Formula; Symmetry; Method; Remark; Result
SrCuAu4Ga2; R-3m, no. 166; r2SCAN; -; "strontium electric field gradient (V_zz) -0.58 ×10²¹ V/m²; electric field gradient asymmetry η at the strontium nucleus 0.00; magnitude of e²qQ/h at the Sr site 4.28 MHz; highest Sr NQR frequency 0.713 MHz; copper electric field gradient (V_zz) 0.92 ×10²¹ V/m²; electric field gradient asymmetry η at the copper nucleus 0.00"
SrAg2Ga2; I4/mmm, no. 139; PET-MAD-S 1.6 (machine-learned potential); "doubtful: it relaxed to a cell whose proportions differ from the given one's by over 8%; without LO-TO splitting"; top zone-centre optical mode 198 cm-1